Computed values

Formula; Space group; Method; Heat capacity at constant pressure at 300 K by r2SCAN [J/(mol K)]; experimental value
Y₃ZrO (yttrium zirconium oxide); Pm-3m; r2SCAN, quasi-harmonic to first order, at constant pressure, with the electrons' part, if any; 122.5; -
Th2S3-type Ti₂O₃; -; r2SCAN, quasi-harmonic to first order, at constant pressure, with the electrons' part, if any; 91.0; Ti2O3 (R-3c): heat capacity = 97.4 J/(mol K) (298 K)
Ti₂Si₂O₇; C2/m; r2SCAN, quasi-harmonic to first order, at constant pressure, with the electrons' part, if any; 183; -
SrCa₃O₄ (strontium calcium oxide); Pm-3m; r2SCAN, quasi-harmonic to first order, at constant pressure, with the electrons' part, if any; 176.0; -